{"formula": "Be3Cd5S8", "sg": "No. 160", "xc": "DFT-r2SCAN", "remark": "doubtful", "lattice thermal conductivity along the c axis at 300 K [W/(m K)]": 2.502}